* Zr3Sn (Pm-3m): DFT-r2SCAN unit cell volume 89.21 Å³, number of atoms in the cell 4, volume per atom 22.30 Å³
* ordered Cs0.5K0.5NbN2 (F-43m): DFT-HSE06 conventional cell volume 688.5 Å³, number of atoms in the cell 32
* aluminum monosulfide (I4/mmm): TM volume of the unit cell 136.0 Å³, number of atoms in the cell 8
* Ni2CuPb (I4/mmm): DFT (LDA) unit-cell volume (Z = 2) 104.3 Å³
* Sr6Lu17AgO32 (Pm): DFT-HSE06 conventional cell volume 773.4 Å³, number of atoms in the cell 56, volume per atom 13.81 Å³
* Pb5ZnS5Se (P2): DFT-PBEsol cell volume V (12 atoms) 307.4 Å³, volume per atom 25.62 Å³
* Ag2BiGeO5 (P21/c): r²SCAN+rVV10 volume of the unit cell 513.4 Å³, number of atoms in the cell 36
* HfPtCuIn (F-43m): DFT-PBEsol conventional cell volume 266.2 Å³, number of atoms in the cell 16
* ZrWC2 (P4/mmm): DFT (LDA) unit cell volume 44.47 Å³, number of formula units Z 1
* B14As3P11 (C2): r²SCAN+rVV10 unit cell volume (56 atoms) 673.1 Å³
* ZrSiC2 (P6_3mc): PET-MAD-S 1.6 (machine-learned potential) cell volume (8 atoms) 107.6 Å³
* ZnInPTe (R3m): r²SCAN+SOC unit cell volume (hexagonal axes) 325.0 Å³, number of formula units Z 3
* ScInN2 (R3m): DFT-r2SCAN volume of the unit cell (hexagonal axes) 180.8 Å³, number of formula units Z 3
* Al4Te3 (R-3m): PBE+D3(BJ) cell volume V (hexagonal axes) 494.2 Å³, number of atoms in the cell 21, volume per atom 23.53 Å³
* PdPtCd2 (P4/mmm): DFT-r2SCAN conventional cell volume 67.84 Å³, number of formula units Z 1
* lithium beryllium silicate (I-42m): r²SCANh conventional cell volume (16 atoms) 136.6 Å³
* MgNiAu2 (P4/mmm): DFT-r2SCAN unit cell volume (4 atoms) 61.00 Å³
* silver sulfide (Fm-3m): PET-OMat-S+D3(BJ) (machine-learned potential) unit cell volume 230.7 Å³, number of formula units Z 4, volume per atom 19.22 Å³
* HfMoTi2O8 (C222): DFT-PBEsol cell volume (Z = 2) 294.8 Å³
* Rh3InGaS2 (R-3m): DFT-HSE06 unit cell volume (hexagonal axes) 351.9 Å³, number of atoms in the cell 21, volume per atom 16.76 Å³
* SrNiPt (Imma): DFT-PBE unit-cell volume (Z = 4) 225.9 Å³
* Sr24W7SbO48 (P-1): r²SCANh unit cell volume (Z = 1) 1142 Å³
* Li2FePdO4 (I-4m2): DFT-r2SCAN unit cell volume 147.8 Å³, number of formula units Z 2
* Ti4CSb2N (P-3m1): DFT-r2SCAN cell volume (8 atoms) 117.6 Å³, volume per atom 14.70 Å³